DFT results

At the rigid-ion Morse (force field) level, Ca3GeO5 (I4/mcm) (remark: without LO-TO splitting) shows a highest-frequency Γ mode without LO–TO splitting of 937 cm⁻¹. According to r2SCAN, Sr2BiIrO6 (P21/c, monoclinic) (remark: has imaginary modes; without LO-TO splitting) has a highest-frequency Γ mode without LO–TO splitting of 645 cm⁻¹.